DFT results

WMoSe4 (P-6m2) by LDA -> volume of the conventional unit cell 116.4 Å³, number of formula units Z 1